First-principles data

Compound, Space group, System, Method, Remark, Result
yttrium bromide YBr3, R-3, -, r2SCAN+rVV10, -, conduction-band effective mass 2.00 m_0
lithium sodium niobium oxide LiNaNb2O6, Pmm2, -, DFT-HSE06, -, computed bandgap energy 3.23 eV
calcium arsenide CaAs, P-62m, "Sn substitutional on As, 4h (1/3, 2/3, z) site with z = 0.22, growth conditions minimizing the defect formation energy", r2SCAN+rVV10 with HSE06 band edges, further charges may be stable, E_form (E_F at midgap) 1.67 eV
AlB2P2As, C2, "N substituting for P (next to 2 Al and 2 B), 1 in 12", DFT-HSE06, -, computed largest spacing between adjacent energy levels near the Fermi level 1.351 eV; computed ε(lowest unoccupied) − ε(highest occupied) 1.351 eV
intermetallic MnCoFe2Ni2, P2/m, in the MnCoPt2Ni2 lattice, DFT-HSE06, -, density of states within about 0.2 eV of the Fermi energy 0.172 states/eV per atom; near-E_F spin polarization 35.40 %; largest local spin magnetic moment μ_spin 4.102 μB
Ca2ZnSi2O7, P-421m, "neutral Si vacancy, Si-rich", DFT-r2SCAN, -, ΔM_tot 0.0 μB
Mg2ZnCdSe4, Cm, -, DFT-PBEsol, -, ΔE_f -0.90 eV/atom
intermetallic ScHf5Zn6, Immm, -, DFT-r2SCAN, -, "absorption cross section per particle volume (C_abs/V) for a small sphere immersed in water, 400 to 700 nm 14 μm²/μm³; absorption cross section per particle volume (C_abs/V) for a small sphere immersed in water, 700 to 1350 nm 3.8 μm²/μm³"
In2SiS3, P-1, -, r2SCAN with spin–orbit coupling, -, intrinsic conductivity normalised by the scattering time τ along the axis of highest σ at 900 K 0.0014 ×10¹⁸ per Ω m s; intrinsic conductivity per relaxation time σ/τ at 900 K along the second most conductive axis 0.0012 ×10¹⁸ per Ω m s; smallest eigenvalue of the σ/τ tensor at zero doping and 900 K 0.00049 ×10¹⁸ per Ω m s
Mn3Ga2Br8, C2/m, -, DFT-HSE06, -, magnitude of the largest Mn magnetic moment within atomic spheres 4.55 μB
RhCoAl2, Fm-3m, -, DFT-PBEsol, -, elastic stiffness c44 128.3 GPa; Poisson's ratio (Voigt–Reuss–Hill average) 0.286; longitudinal wave speed c_L in a polycrystal 6.793 km s⁻¹; S-wave velocity of the polycrystalline material 3.719 km s⁻¹; Debye temperature Θ_D from the average sound velocity 535.4 K
lanthanum silver fluoride LaAg3F6, P2_1/c, -, DFT-r2SCAN, -, density-of-states mass of conduction electrons 0.62 m_0; conduction band effective density of states N_c at 300 K 1.2e+19 per cm³; ΔE to next CB 2.14 eV; hole effective mass 5.5 m_0; hole DOS effective mass 14 m_0; valence-band effective DOS at 300 K 1.3e+21 per cm³